Nb<sub>2</sub>ZrZnO<sub>8</sub> in P2 was studied in HSE, where its volume of the unit cell equals 139.4 Å³, its number of formula units Z equals 1 and its volume per atom equals 11.62 Å³.

Cu19Sn20I in R-3m was studied in r2SCAN+rVV10, where its volume of the unit cell (hexagonal axes, Z = 3) equals 2296 Å³.

ZrRbF<sub>5</sub> in P-1 was studied in PBE0, where its volume of the unit cell equals 619.9 Å³ and its number of atoms in the cell equals 42.

Within r2SCAN+U, cubic NiLaO<sub>3</sub> is found to have a volume of the unit cell (Z = 1) of 56.20 Å³.

Within MACE-MPA-0 (machine-learned potential), CoNiZrHf in F-43m is found to have a volume of the unit cell of 259.3 Å³ and a number of atoms in the cell of 16.

Within PET-OMAD-S (machine-learned potential), Sn<sub>3</sub>STe<sub>2</sub> in I4/mmm is found to have a volume of the unit cell (12 atoms) of 342.8 Å³.

Within rVV10, In<sub>2</sub>Te<sub>3</sub> in Imm2 is found to have a volume of the unit cell of 374.1 Å³, a number of formula units Z of 2 and a volume per atom of 37.41 Å³.

Within r2SCAN+rVV10, K<sub>3</sub>Rb<sub>4</sub>O<sub>2</sub>I<sub>3</sub> in Immm is found to have a volume of the unit cell (Z = 2) of 829.4 Å³.

Within r2SCAN+rVV10, NpPbRb<sub>2</sub>S<sub>4</sub> in P2/m is found to have a volume of the unit cell of 230.2 Å³, a number of atoms in the cell of 8 and a volume per atom of 28.77 Å³.

AlIn<sub>3</sub>N<sub>4</sub> in Cm was studied in optB88-vdW, where its volume of the unit cell equals 236.9 Å³, its number of formula units Z equals 2 and its volume per atom equals 14.81 Å³.

Within AM05, Ga<sub>2</sub>NP in P3m1 is found to have a volume of the unit cell (Z = 1) of 62.22 Å³ and a volume per atom of 15.55 Å³.

Within r²SCAN, FeNbP<sub>2</sub> in Pnma is found to have a volume of the unit cell of 223.2 Å³ and a number of atoms in the cell of 16.

Within r²SCAN, PrCuAl2 in R-3m is found to have a volume of the unit cell (hexagonal axes, Z = 9) of 688.3 Å³ and a volume per atom of 19.12 Å³.

Within r2SCAN+D3(BJ)-ATM+SOC, CsRb2KH4 in #65 is found to have a volume of the unit cell of 424.0 Å³, a number of atoms in the cell of 16 and a volume per atom of 26.50 Å³.

Within r²SCAN, Ni4In3Sn3 in P3m1 is found to have a volume of the unit cell (Z = 1) of 186.7 Å³.

Zn<sub>7</sub>GeS<sub>12</sub>H<sub>12</sub>Cl<sub>2</sub>F<sub>2</sub> in P1 was studied in r²SCAN, where its volume of the unit cell (36 atoms) equals 661.3 Å³.

orthorhombic B19 NiTi was studied in r²SCAN, where its volume of the unit cell (4 atoms) equals 53.44 Å³.

Within GGA-PBEsol, Al<sub>2</sub>OSe<sub>2</sub> in Imm2 is found to have a volume of the unit cell of 224.6 Å³ and a number of atoms in the cell of 10.

Within r²SCAN, EuKO<sub>2</sub> in P6<sub>3</sub>/mmc is found to have a volume of the unit cell (8 atoms) of 135.0 Å³ and a volume per atom of 16.87 Å³.

Within LDA, α-Ta2C in P-3m1 is found to have a volume of the unit cell (3 atoms) of 40.08 Å³.

Ag<sub>2</sub>ScMg in P4/mmm was studied in GGA-PBE, where its volume of the unit cell (4 atoms) equals 78.32 Å³.

PtPdV<sub>4</sub> in P2/m was studied in GGA-PBEsol, where its volume of the unit cell equals 81.55 Å³ and its number of formula units Z equals 1.

Ta<sub>2</sub>ScLaSe<sub>8</sub> in Cm was studied in r²SCAN, where its volume of the unit cell (24 atoms) equals 675.5 Å³.

ZrSi<sub>5</sub>N<sub>8</sub> in R-3m was studied in r²SCAN, where its volume of the unit cell (hexagonal axes) equals 387.7 Å³ and its number of formula units Z equals 3.